Computed values

r2SCAN predicts that Be2Si2C3 (No. 119) has a conventional cell volume of 122.6 Å³ and a number of atoms in the cell of 14. PBEsol predicts that HfTa2W2B4C3 (No. 187) has a conventional cell volume of 119.9 Å³ and a number of formula units Z of 1.